DFT results

Cu2ZnSnSeSTe2 (Cm, No. 8) by HISS => conventional cell volume (16 atoms) 398.3 Å³
β-diniobium nitride by PBEsol => volume of the unit cell 118.8 Å³, number of atoms in the cell 9
In2Ga2AlAs5 (Imm2, No. 44) by PET-OMAD-S (machine-learned potential) => unit cell volume (20 atoms) 497.7 Å³, volume per atom 24.88 Å³
FeTi2S4 (C2/m) by PBEsol => unit cell volume 206.0 Å³, number of atoms in the cell 14
In3AlN4 (Cm, No. 8) by PBEsol => unit cell volume 450.5 Å³, number of formula units Z 4
Ti8C5 (R-3m, No. 166) by PET-MAD-S 1.6 (machine-learned potential) => unit-cell volume (hexagonal axes) 484.6 Å³, number of atoms in the cell 39
LiMoCl4 (P2/c, No. 13) by r²SCAN+rVV10 => volume of the conventional unit cell (Z = 2) 258.4 Å³
TiPd2Ag4 (C2/m, No. 12) by r²SCAN => unit-cell volume 228.8 Å³, number of atoms in the cell 14, volume per atom 16.34 Å³
fcc zirconium by EAM (force field) => cell volume (4 atoms) 93.06 Å³, volume per atom 23.27 Å³
ZrPdSi (Pnma, No. 62) by HISS => unit cell volume 194.6 Å³, number of formula units Z 4
bcc aluminum by SCAN => cell volume V (2 atoms) 33.42 Å³
Pb3SnSeS3 (Cm, No. 8) by r²SCAN => unit cell volume 431.6 Å³, number of formula units Z 2
ordered Ba0.5Ca0.5Te (P4/mmm, No. 123) by PBEsol => cell volume 148.3 Å³, number of atoms in the cell 4, volume per atom 37.08 Å³
CdSnO3 (cadmium metastannate) (R32, No. 155) by PBE => unit-cell volume (hexagonal axes) 399.9 Å³, number of formula units Z 6, volume per atom 13.33 Å³
RhIr2Al3 (P4/mmm, No. 123) by LDA => cell volume V (6 atoms) 78.60 Å³, volume per atom 13.10 Å³
PdIn (P63/mmc, No. 194) by PBEsol => unit cell volume (Z = 2) 79.37 Å³, volume per atom 19.84 Å³
BiTeCl (bismuth telluride chloride) (P63mc, No. 186) by r²SCAN+rVV10 => volume of the unit cell (Z = 2) 198.2 Å³
SmCo2RuB2 (Cmmm, No. 65) by r²SCAN => unit-cell volume 141.5 Å³, number of atoms in the cell 12
Ta2NbMo3 (R-3m, No. 166) by PBEsol => unit cell volume (hexagonal axes) 306.1 Å³, number of formula units Z 3
AlSb (aluminum antimonide) (F-43m, No. 216) by PBEsol => unit-cell volume 234.7 Å³, number of atoms in the cell 8, volume per atom 29.34 Å³
Ga2Al3P5 (Cm) by optPBE-vdW => volume of the unit cell 420.4 Å³, number of formula units Z 2
Al2TeS (P4/mmm, No. 123) by MACE-MPA-0 (machine-learned potential) => unit-cell volume 87.23 Å³, number of formula units Z 1
LaAlGe (lanthanum aluminum germanide) (I41md, No. 109) by PET-OMAD-S (machine-learned potential) => unit-cell volume 275.0 Å³, number of atoms in the cell 12
Ca4HfPtO8 (P2/m, No. 10) by r²SCAN => unit-cell volume 180.2 Å³, number of formula units Z 1
RhZn2In (I-4m2, No. 119) by r²SCAN => cell volume (8 atoms) 122.6 Å³, volume per atom 15.32 Å³
TcH (R-3m, No. 166) by r²SCAN => volume of the unit cell (hexagonal axes, 18 atoms) 144.2 Å³
cubic Laves phase PrMg2 by r²SCAN => conventional cell volume (Z = 8) 662.6 Å³
La6Bi3PTe2 (C2/m, No. 12) by PBEsol => cell volume V (Z = 2) 788.8 Å³
Ta5W3N8 (C2/m, No. 12) by SG4 => volume of the conventional unit cell (Z = 2) 330.7 Å³, volume per atom 10.34 Å³
CdTaO3 (Pm-3m, No. 221) by SevenNet-0 (machine-learned potential) => unit-cell volume (5 atoms) 64.90 Å³
CaScAu2Pb2 (P-3m1) by mBEEF => unit cell volume (6 atoms) 143.7 Å³, volume per atom 23.95 Å³
Co2B2O3Se3 (P-1, No. 2) by r²SCAN+rVV10 => unit cell volume (40 atoms) 586.8 Å³